{"compound": "BaPt4In", "space_group": "F-43m", "system": "neutral In-on-Ba antisite, 24-atom cell", "method": "PBEsol", "avg. 1NN radial relaxation around the defect (+ outward, − inward) [angstrom]": -0.090, "greatest distance moved by any host atom [angstrom]": 0.158}
{"compound": "Sr3TaTi2O9 (strontium tantalum titanium oxide)", "space_group": "P-3m1", "system": "neutral Ta-on-Sr antisite defect (Ta(Sr)) (site 1 of 2), 45-atom supercell", "method": "r²SCAN", "avg. 1NN radial relaxation around the defect (+ outward, − inward) [angstrom]": 0.004, "greatest distance moved by any host atom [angstrom]": 0.312}
{"compound": "Sn3PtS4Se4", "space_group": "P1", "system": "neutral S vacancy (V(S)) (site 2 of 4), 24-atom supercell", "method": "r2SCAN+D3(BJ)", "avg. 1NN radial relaxation around the defect (+ outward, − inward) [angstrom]": 0.107, "greatest distance moved by any host atom [angstrom]": 0.242}
{"compound": "MnFe2Ni intermetallic", "space_group": "P3m1", "system": "neutral Fe-on-Ni antisite defect (Fe(Ni)), 36-atom supercell", "method": "r²SCAN", "remark": "doubtful: the cells may differ in a second way, such as a distortion that only some of them made, so their differences needn't come from the stated change", "avg. 1NN radial relaxation around the defect (+ outward, − inward) [angstrom]": 0.026, "greatest distance moved by any host atom [angstrom]": 0.185}
{"compound": "Sr2Pt3NiAl4 intermetallic", "space_group": "P-4m2", "system": "neutral Al vacancy (V(Al)) (site 1 of 3), 30-atom supercell", "method": "r²SCAN", "avg. 1NN radial relaxation around the defect (+ outward, − inward) [angstrom]": 0.080, "greatest distance moved by any host atom [angstrom]": 0.094}
{"compound": "Mg4PdBi intermetallic", "space_group": "C2/c", "system": "neutral Bi-on-Mg antisite defect (Bi(Mg)) (4-fold site), 24-atom supercell", "method": "r²SCAN", "remark": "doubtful: the result may have an error that comes from the set-up or the analysis", "avg. 1NN radial relaxation around the defect (+ outward, − inward) [angstrom]": -0.012}
{"compound": "Mg2RhAl3 intermetallic", "space_group": "P6_3/mmc", "system": "neutral Al-on-Rh antisite defect (Al(Rh)), 36-atom supercell", "method": "r²SCAN", "avg. 1NN radial relaxation around the defect (+ outward, − inward) [angstrom]": 0.097, "greatest distance moved by any host atom [angstrom]": 0.103}